{"compound": "tetragonal Co₂InTi₃", "space_group": "No. 123", "method": "DFT-r2SCAN", "Re εr at 633 nm wavelength": 9.7, "imaginary part of the dielectric function at 633 nm": 19}
{"compound": "hexagonal Co₃RuSc₂", "space_group": "No. 194", "method": "DFT-r2SCAN", "interband ε2 at 0.5 eV": 59, "interband ε2 at 0.75 eV": 71, "interband ε2 at 1 eV": 51, "interband ε2 at 1.25 eV": 40, "interband ε2 at 1.5 eV": 34, "interband ε2 at 2 eV": 25}
{"compound": "orthorhombic Al₂B₂Co₃", "space_group": "No. 65", "method": "DFT-r2SCAN", "ΔHf [eV atom⁻¹]": -0.3}
{"compound": "tetragonal AlAu₆Ti₂", "space_group": "No. 136", "method": "DFT-r2SCAN", "color coordinate L*": 72, "a* (CIELAB colour)": 3, "b*": -3, "chroma in the CIE L*a*b* colour space": 4}
{"compound": "FeCoP2", "space_group": "P21/c", "method": "DFT-r2SCAN", "magnetic moment per atom [μB/atom]": 0.0}
{"compound": "ScMoN3", "space_group": "Cmcm", "method": "PET-OMAD-S (machine-learned potential)", "cell volume per atom [Å³/atom]": 12}
{"compound": "orthorhombic Br₃InRb", "space_group": "No. 44", "method": "PET-OMat-S+D3(BJ) (machine-learned potential)", "Hill shear modulus [GPa]": 3.41, "Young's modulus (Voigt–Reuss–Hill average) [GPa]": 9.00, "maximum zone-centre phonon frequency ω_max of the modelled cell [cm^-1]": 222.9, "Hill-averaged Poisson ratio": 0.319, "polycrystalline longitudinal sound velocity [km/s]": 1.873, "polycrystalline transverse sound velocity [km/s]": 0.966}
{"compound": "monoclinic CoGe₃Zr₄", "space_group": "No. 6", "method": "DFT-r2SCAN", "bulk modulus B [GPa]": 133}
{"compound": "In15SnBi4", "space_group": "P4/mmm", "method": "r²SCAN+rVV10", "ΔHf [eV atom⁻¹]": 0.0}
{"compound": "amorphous Nb2O5", "system": "interstitial Ni, mean over sites", "method": "DFT-HSE06", "remark": "this method missed its lab check; a learned potential made the glass; often inside a band", "vertical level position in the gap measured from EV, charge change +2 to +3 [eV]": -0.24, "E_CBM − ε_vert(+2→+3) [eV]": 4.55}
{"compound": "rhombohedral AlGa₄N₄P", "space_group": "No. 160", "method": "DFT-HSE06", "cell volume per atom [Å³/atom]": 13}
{"compound": "MoAs2", "space_group": "C2/m", "system": "at 5 GPa", "method": "vdW-DF2", "average DOS within approximately ±0.2 eV of the Fermi level [states/eV per atom]": 0.354}
{"compound": "TlDyP2Se6", "space_group": "P21", "method": "r²SCAN+rVV10", "Tl 6s electron count per atom (filled states)": 2.0, "DOS-weighted average of E − E_VBM over occupied Tl 6s states [eV]": -4.07, "Tl 6p electron count per atom (filled states)": 1.0, "Dy 5d electron count per atom (filled states)": 1.8, "P 3p electron count per atom (filled states)": 3.0, "Se 4p electron count per atom (filled states)": 4.4}
{"compound": "Na2CuCoF6", "space_group": "P21/c", "method": "r²SCAN+U", "energy above the hull (EAH) [meV atom⁻¹]": 12, "volumetric mass density [g/cm3]": 4.05}
{"compound": "trigonal NiPt₇Sn₈", "space_group": "No. 164", "method": "DFT-r2SCAN", "remark": "doubtful", "average DOS within approximately ±0.4 eV of the Fermi level [states/eV per atom]": 0.332}
{"compound": "zircon-type hafnium(IV) silicate", "system": "Si_Hf–v_Hf pair", "method": "DFT-HSE06", "remark": "Si_Hf–v_Hf(-4) may not be converged; v_Hf(-4) may not be converged", "complex binding energy for EF at midgap (positive means attraction) [eV]": 3.28, "complex binding energy for EF at the CBM (positive means attraction) [eV]": -0.61}